Computed values

Bi4Rh3(001) slab in C2/m
functional: r2SCAN+rVV10
workfunction: 4.27 eV

LaY2MgO in P4/mmm
functional: DFT-r2SCAN
mean La Bader volume: 29.6 Å3
mean Y Bader volume: 24.5 Å3
mean Mg Bader volume: 28.3 Å3
mean O Bader volume: 13.4 Å3

AgBS2 in R3c, holes
functional: r2SCAN+SOC
thermoelectric power (TEP) at 900 K with doping of 1e+18 per cubic centimetre: 724 uV/K
thermoelectric power (TEP) at 900 K with doping of 1e+19 per cubic centimetre: 526 uV/K
thermoelectric power (TEP) at 900 K with doping of 1e+20 per cubic centimetre: 328 uV/K
thermoelectric power (TEP) at 900 K with doping of 1e+21 per cubic centimetre: 133 uV/K

As2Ba4Bi in I-42d
functional: r2SCAN+rVV10
plasma frequency: 1.49 eV
root-mean-square Fermi velocity: 1.64 ×10⁵ m/s
ρ0 × λ: 43.3 ×10⁻¹⁶ Ω m²
minimum plasma energy ħω_p: 1.41 eV
highest plasma frequency ωp in any direction: 1.52 eV
ρλ product along the best axis: 40.7 ×10⁻¹⁶ Ω m²

GaInSe4Zn in I-4
functional: r2SCAN+rVV10
bulk modulus B0: 44 GPa

CoGaMn(100) slab in I4mm, film thickness 7.4 Å
functional: DFT-PBEsol
E_surf: 2.07 J m⁻²

LaNa2PaS4 in P2/m
functional: DFT-HSE06
calculated band gap: 0.00 eV

Cu2Mn2N in P4/mmm
functional: MACE-MPA-0 (machine-learned potential)
V/N: 11.7 Å3/atom

Ti2Al2C3O in P-3m1
functional: DFT-r2SCAN
G: 74 GPa
E: 199 GPa

O14Tl3V5 in P31m
functional: DFT-r2SCAN
bulk modulus B0: 44 GPa

MoRu in P21/m
functional: HSE12s+SOC
remark: doubtful
mean Fermi velocity ⟨vF⟩: 4.922 10⁵ m/s

Sc4SnBiN2 in P-6m2
functional: DFT-r2SCAN
mean Sc Bader volume: 11.0 Å3
mean Sn Bader volume: 31.6 Å3
mean Bi Bader volume: 31.7 Å3
mean N Bader volume: 15.7 Å3

Mn3Ta/a-HfO2 gate stack
functional: DFT-r2SCAN
remark: a learned potential made the glass
metal work function after separation from the dielectric: 4.061 eV
unrelaxed interfacial separation energy per unit area: 3.222 J m⁻²

Al3GaPSb3 in Cm
functional: DFT-r2SCAN
lowest zone-centre optic mode frequency (negative when imaginary): 53.57 cm⁻¹

BaClTe in C2/m
functional: SevenNet-l3i5 (machine-learned potential)
remark: doubtful: it relaxed to a cell whose proportions differ from the given one's by over 8%; without LO-TO splitting
highest phonon wavenumber at q = 0 (without LO–TO splitting): 192 cm⁻¹

AuSnZnZr in Pmmm
functional: DFT-r2SCAN
λep: 0.419
electronic mean free path ℓ at 300 K: 8.368 nm

Au3Ba2MgSn4 in P-4m2
functional: DFT-r2SCAN
V/N: 26.7 Å3/atom

(NH4)2Co(SO4)2·6H2O in P21/c
functional: r2SCAN+U+rVV10
Weiss temperature: 0.026 K
observed: Curie-Weiss temperature = -22 K (Curie-Weiss fit to paramagnetic susceptibility)

Cs2FeMoS4 in Fddd
functional: r2SCAN+rVV10
calculated smallest valence-to-conduction band separation at the same k-point: 0.20 eV

Mg7Se6Te in R3m
functional: DFT-PBEsol
lowest zone-centre optic mode frequency (negative when imaginary): 22.75 cm⁻¹
relative permittivity εr (electronic contribution, averaged over directions): 4.930
polarization-averaged long-wavelength refractive index: 2.220

MnNiZn2 in I4/mmm
functional: DFT-r2SCAN
CIE 1976 lightness: 77
color coordinate a*: 0.00
CIE 1976 b* coordinate: 0.00
C*ab: 0.00

BaIr2Sn2 in P4/nmm
functional: DFT-r2SCAN
reflectance trough wavelength: 630 nm
reflectance at the dip: 49 %

Mg2Pt9Sb in P4/mmm
functional: DFT-r2SCAN
optical reflectivity R at 450 nm: 60 %
optical reflectivity R at 550 nm: 64 %
optical reflectivity R at 633 nm: 64 %
optical reflectivity R at 650 nm: 62 %

Ag2La2Si3 in Cmcm
functional: DFT-r2SCAN
electric field gradient Vzz at Ag: -2.69 ×10²¹ V/m²
η of the EFG at Ag: 0.25